Calculated properties

formula; symmetry; system; theory; result
Ga3PdBa2; Fmmm; -; r2SCAN; ρ × λ (worst axis) 55.8 ×10⁻¹⁶ Ω m²
Ir5VTi6; Cmmm; -; r2SCAN; ρ × λ (worst axis) 27.6 ×10⁻¹⁶ Ω m²
Cd2Zn2Se3Te; Pm; +4.5% shear strain between [001] and [010]; PBEsol; minimum optical phonon frequency ω_min at the Γ point (imaginary modes negative) 32.85 cm⁻¹
Ca5In2As6; Pbam; -; r2SCAN+rVV10; "ratio of bulk to shear moduli (K/G) 1.55; speed of longitudinal sound waves 4.70 km/s; speed of sound (transverse waves) 2.77 km/s; average speed of sound 3.06 km/s; Debye temperature 312 K; theoretical minimum κL 0.67 W m⁻¹ K⁻¹"